{"formula": "NiWS₄", "sg": "No. 13", "xc": "HSE06", "volume of the unit cell [Å³]": 193.8, "number of atoms in the cell": 12, "volume per atom [Å³]": 16.15}
{"formula": "Nb3B8", "sg": "Fmmm", "xc": "PBE", "volume of the unit cell [Å³]": 428.1, "number of atoms in the cell": 44}
{"formula": "Bi₃AsTe₃S₃", "sg": "No. 160", "xc": "r²SCAN+rVV10", "volume of the unit cell (hexagonal axes) [Å³]": 861.3, "number of formula units Z": 3}
{"formula": "ZrNbMo₂Ge₂", "sg": "No. 31", "xc": "r²SCAN", "volume of the unit cell [Å³]": 201.5, "number of atoms in the cell": 12}
{"formula": "HfNbV2O8", "sg": "P2", "xc": "CHGNet 0.3.0 (machine-learned potential)", "volume of the unit cell [Å³]": 154.2, "number of atoms in the cell": 12, "volume per atom [Å³]": 12.85}
{"formula": "Pb₂HfZrO₆", "sg": "No. 225", "xc": "r²SCAN", "volume of the unit cell (40 atoms) [Å³]": 567.7}
{"formula": "Mn₂AlNbO₆", "sg": "No. 146", "xc": "r²SCAN+U", "volume of the unit cell (hexagonal axes, 30 atoms) [Å³]": 326.4}
{"formula": "BaAl₂P₂", "sg": "No. 194", "xc": "PBE", "volume of the unit cell [Å³]": 246.4, "number of atoms in the cell": 10, "volume per atom [Å³]": 24.64}
{"formula": "Li₄Mn₃Fe₃Sb₂O₁₆", "sg": "No. 1", "xc": "r²SCAN+U", "volume of the unit cell (Z = 1) [Å³]": 293.7, "volume per atom [Å³]": 10.49}
{"formula": "cubic Laves phase LaAl2", "sg": "Fd-3m", "xc": "r²SCAN", "volume of the unit cell [Å³]": 538.1, "number of atoms in the cell": 24}
{"formula": "Sr₂AlO₃H", "sg": "No. 107", "xc": "PBEsol", "volume of the unit cell (Z = 2) [Å³]": 178.1}
{"formula": "Cs2CaI3Cl", "sg": "Immm", "xc": "r²SCAN", "volume of the unit cell [Å³]": 651.8, "number of formula units Z": 2}
{"formula": "α-BeO", "xc": "r²SCAN+D3", "volume of the unit cell (4 atoms) [Å³]": 27.08}
{"formula": "Cd₅STe₄", "sg": "No. 166", "xc": "PBEsol", "volume of the unit cell (hexagonal axes) [Å³]": 766.8, "number of formula units Z": 3, "volume per atom [Å³]": 25.56}
{"formula": "RuIr₃", "sg": "No. 221", "xc": "OFR2", "volume of the unit cell (Z = 1) [Å³]": 55.77}
{"formula": "GeSiSb₂Cl₂", "sg": "No. 25", "xc": "PBE+D3(BJ)", "volume of the unit cell [Å³]": 175.9, "number of formula units Z": 1}
{"formula": "TiFeNiGa", "sg": "No. 216", "xc": "PET-OMat-S (machine-learned potential)", "remark": "not the ground state", "volume of the unit cell (Z = 4) [Å³]": 201.1}
{"formula": "Sc₂SeO₆", "sg": "No. 19", "xc": "r²SCAN", "volume of the unit cell [Å³]": 398.9, "number of formula units Z": 4}
{"formula": "ZrMnSi", "sg": "No. 62", "xc": "r²SCAN", "volume of the unit cell (Z = 4) [Å³]": 194.9}
{"formula": "V(OH)Cl·2H₂O", "sg": "No. 8", "xc": "r²SCAN+rVV10", "volume of the unit cell (20 atoms) [Å³]": 188.8}
{"formula": "Li₂HgSnS₃Te", "sg": "No. 8", "xc": "HSE06", "volume of the unit cell (Z = 2) [Å³]": 399.2}
{"formula": "PdAuCu₆", "sg": "No. 225", "xc": "PBEsol", "volume of the unit cell [Å³]": 400.2, "number of atoms in the cell": 32}
{"formula": "CaScIO₆", "sg": "No. 163", "xc": "r²SCAN", "volume of the unit cell [Å³]": 239.2, "number of atoms in the cell": 18, "volume per atom [Å³]": 13.29}
{"formula": "tetragonal Mo₅Si₃", "sg": "No. 140", "xc": "RPBE", "volume of the unit cell [Å³]": 467.2, "number of formula units Z": 4}